With r²SCAN+rVV10, we obtain for CH<sub>3</sub>NH<sub>3</sub>AsO<sub>2</sub>·H<sub>2</sub>O (P2<sub>1</sub>) a unit cell volume of 256.5 Å³ and a number of formula units Z of 2.
Calculations on CoNi (P-6m2) with r²SCAN yield a cell volume V of 21.18 Å³ and a number of atoms in the cell of 2.
Calculations on Li<sub>3</sub>PSe<sub>4</sub> (Pmn2<sub>1</sub>) with r²SCAN yield a volume of the unit cell (16 atoms) of 371.0 Å³ and a volume per atom of 23.19 Å³.
Calculations on La4S2TeSeH4 (C2/m) with r²SCAN yield a unit-cell volume (24 atoms) of 474.4 Å³ and a volume per atom of 19.76 Å³.
With rev-vdW-DF2, we obtain for Sr2CaWO6 (P21/c) a unit cell volume of 277.8 Å³ and a number of formula units Z of 2.
Calculations on NbWCr<sub>2</sub> (Fm-3m) with MACE-MPA-0 (machine-learned potential) yield a volume of the unit cell of 230.9 Å³ and a number of formula units Z of 4.
Calculations on Co<sub>3</sub>O<sub>4</sub> (C2/m) with r²SCAN+U+rVV10 yield a volume of the unit cell (14 atoms) of 156.7 Å³.
Calculations on GeBiTe2Se (C2) with BEEF-vdW yield a cell volume (Z = 4) of 715.3 Å³.